DFT results

r2SCAN+U run on monoclinic Y2CoGeO6 in P21/c, no. 14 finished: unit-cell volume (Z = 2) = 221.6 Å³
r²SCAN run on Ca2Ta2O7 in Fd-3m finished: unit-cell volume = 1135 Å³, number of formula units Z = 8
PET-OMAD-S (machine-learned potential) run on monoclinic NbVP8 in C2, no. 5 finished: volume of the unit cell (20 atoms) = 323.9 Å³
r2SCAN+rVV10 run on triclinic C18H22N8O2S2 in P-1, no. 2 finished: volume of the unit cell = 473.2 Å³, number of atoms in the cell = 52, volume per atom = 9.100 Å³
r2SCAN+rVV10 run on tetragonal Cu4SeS3 in P4mm, no. 99 finished: unit cell volume = 139.5 Å³, number of formula units Z = 1
r²SCAN run on orthorhombic Sr6Co(CN2)2N3 in P21212, no. 18 finished: unit cell volume = 555.5 Å³, number of atoms in the cell = 32
r²SCAN run on tetragonal MgZn2Al in P4/mmm, no. 123 finished: unit cell volume = 65.00 Å³, number of formula units Z = 1
SevenNet-0 (machine-learned potential) run on NiCu3Al8 in C2 finished: unit cell volume = 352.4 Å³, number of atoms in the cell = 24